Calculated properties

Q: What does SevenNet-0 (machine-learned potential) give for Mg2RuO4 (Cmce)?
A: The unit cell volume (Z = 4) is 321.2 Å³.

Q: What does EAM (force field) give for NiAgAl6 (P-6m2)?
A: The unit cell volume (Z = 1) is 142.8 Å³.

Task: estimate the PET-OMAD-S (machine-learned potential) result for Ge5SiN8 (R-3m).
Answer: unit cell volume (hexagonal axes, 42 atoms) 404.8 Å³ and volume per atom 9.638 Å³

Q: What does PBEsol give for Mn2FeCo7 (P1)?
A: The unit cell volume is 108.5 Å³ and the number of formula units Z is 1.

Q: What does PBE give for NbWSi4 (C2/m)?
A: The unit cell volume is 170.9 Å³ and the number of formula units Z is 2.

Task: estimate the PET-MAD-S 1.6 (machine-learned potential) result for W3MoO12 (Pmm2).
Answer: unit cell volume (16 atoms) 223.6 Å³

Q: What does r2SCAN give for SrAuP (P213)?
A: The unit cell volume is 289.9 Å³ and the number of formula units Z is 4.

Q: What does r2SCAN+rVV10 give for KSiHS (Pnma)?
A: The unit cell volume is 325.4 Å³, the number of atoms in the cell is 16 and the volume per atom is 20.34 Å³.

Task: estimate the r2SCAN result for Sc10C4O7 (P-1).
Answer: unit cell volume (21 atoms) 255.4 Å³

Q: What does SevenNet-l3i5 (machine-learned potential) give for Sn5Ge4Pb (R3m)?
A: The unit cell volume (hexagonal axes) is 944.7 Å³ and the number of atoms in the cell is 30.

Task: estimate the r2SCAN result for MnGaAl (P42/mmc) (remark: doubtful).
Answer: unit cell volume 97.38 Å³ and number of formula units Z 2

Q: What does PBEsol give for Hf3In4 (P4/mbm)?
A: The unit cell volume is 316.5 Å³ and the number of atoms in the cell is 14.

Task: estimate the PBE result for TiNbN2 (P4/mmm).
Answer: unit cell volume 123.0 Å³ and number of formula units Z 3

Task: estimate the MACE-MPA-0 (machine-learned potential) result for InAlGa2As2Bi2 (Pm).
Answer: unit cell volume 238.8 Å³ and number of atoms in the cell 8

Q: What does r2SCAN give for ScCo4Si2 (P42/mnm)?
A: The unit cell volume (14 atoms) is 176.1 Å³ and the volume per atom is 12.58 Å³.

Task: estimate the EAM (force field) result for CoPt3Al12 (P4/mmm).
Answer: unit cell volume 244.6 Å³ and number of formula units Z 1